First-principles data

1. Pd₃LiO₄ [Pmmm, no. 47]: r²SCAN unit cell volume (Z = 1) 93.28 Å³
2. Ir4SeS3F4 [R3m]: r²SCAN+D3(BJ) unit cell volume (hexagonal axes) 582.1 Å³, number of formula units Z 3
3. AuLiC₂ [P6̄m2, no. 187]: PET-MAD-S 1.6 (machine-learned potential) cell volume V 65.13 Å³, number of formula units Z 1
4. Pd₄CaCs₇I₂₄ [Cm, no. 8]: HSEsol unit cell volume 2853 Å³, number of formula units Z 2
5. Ga₂Al₃InN₆ [Cm, no. 8]: r²SCAN unit cell volume (24 atoms) 275.1 Å³, volume per atom 11.46 Å³
6. Cd2V2O7 [C2/m]: PBE unit cell volume (Z = 2) 322.0 Å³
7. Cu₂AgPS₄ [Pmn2₁, no. 31]: PBEsol conventional cell volume 286.6 Å³, number of atoms in the cell 16
8. Sc7Si2Te2 [Imm2]: r²SCAN cell volume V 488.0 Å³, number of atoms in the cell 22
9. InGaBr2 [Pmma]: optB86b-vdW cell volume (8 atoms) 236.1 Å³
10. TaIr3Al2 [P4/mmm]: r²SCAN volume of the unit cell (6 atoms) 85.14 Å³
11. NiY₂N₂ [I4/mmm, no. 139]: PBEsol volume of the unit cell (10 atoms) 139.3 Å³
12. Li₄Fe₅P₆O₂₄ [P1̄, no. 2]: r²SCAN+U unit cell volume (Z = 1) 440.7 Å³, volume per atom 11.30 Å³
13. Ca3MgTcO6 [R-3c]: r²SCAN volume of the unit cell (hexagonal axes, 66 atoms) 805.2 Å³
14. Hf₂ScKO₆ [Amm2, no. 38]: PBEsol unit-cell volume 274.7 Å³, number of atoms in the cell 20, volume per atom 13.73 Å³
15. Li2CaI4 [C2/m]: PBEsol cell volume V 493.0 Å³, number of formula units Z 2
16. BiBaO₂Cl [Cmcm, no. 63]: r²SCAN unit cell volume (Z = 4) 441.8 Å³
17. TiFeLaPbO₆ [F4̄3m, no. 216]: PBEsol (remark: doubtful) unit-cell volume 451.3 Å³, number of formula units Z 4
18. Ni5Co2Cu4 [Cm]: PBEsol cell volume V 235.8 Å³, number of formula units Z 2, volume per atom 10.72 Å³
19. Cu₂AgTa [P4/mmm, no. 123]: OFR2 cell volume V (4 atoms) 57.55 Å³, volume per atom 14.39 Å³
20. Hg₂MgSSe₂ [Cmc2₁, no. 36]: r²SCAN volume of the conventional unit cell (Z = 4) 650.8 Å³
21. Hg₂GeSiSb₄ [I4̄, no. 82]: mBEEF cell volume V (16 atoms) 486.5 Å³
22. FeEuCaSbO₆ [Pm, no. 6]: r²SCAN+U unit cell volume (Z = 2) 244.4 Å³
23. Hg₅Cd₂S₇ [R3m, no. 160]: PBEsol conventional cell volume (hexagonal axes) 1064 Å³, number of formula units Z 3
24. SnC12Si [R3m]: PBEsol cell volume (hexagonal axes, 42 atoms) 315.7 Å³
25. MoHf₃Si₂ [P2/m, no. 10]: MACE-MPA-0 (machine-learned potential) cell volume (6 atoms) 103.8 Å³
26. antifluorite sodium oxide: WC cell volume V 172.3 Å³, number of atoms in the cell 12
27. BiLaLi₂Te₄ [P2/m, no. 10]: AM05 cell volume V 238.4 Å³, number of formula units Z 1
28. Co3Pt4Cu5 [P3m1]: HSE12s (remark: doubtful: the cell isn't fully relaxed) unit cell volume (Z = 1) 164.1 Å³
29. ordered In₀.₅Al₁.₅O₃ [Pm, no. 6]: MACE-MPA-0 (machine-learned potential) volume of the unit cell 111.6 Å³, number of atoms in the cell 10
30. Ni₁₄MoV [Imm2, no. 44]: SevenNet-l3i5 (machine-learned potential) volume of the conventional unit cell 353.8 Å³, number of atoms in the cell 32, volume per atom 11.06 Å³
31. PtAgNaF₆ [P312, no. 149]: PBEsol unit cell volume (Z = 1) 137.8 Å³, volume per atom 15.31 Å³
32. β-lithium phosphate: r²SCAN unit cell volume 153.3 Å³, number of atoms in the cell 16, volume per atom 9.580 Å³